DFT results

1. BaCu2O2 (I41/amd, no. 141): HSE06, on the structure from r²SCAN+rVV10 electronic permittivity in HSE06 4.78
2. CdHg3S2Te2 (R3m, no. 160), (11-20) surface plane, t_film = 8.7 Å: HISS theoretical smallest direct gap 1.892 eV